According to Boltzmann equation in the hybrid HSE06, NiMnF6 (R-3) (temperature: 300) has a mean width of the phonons, as a share of their frequency, at 300 K by the Boltzmann equation in HSE06 of 2.44 % and a share of the lattice thermal conductivity that is tunnelling between modes at 300 K by the Boltzmann equation in HSE06 of 4.67 %.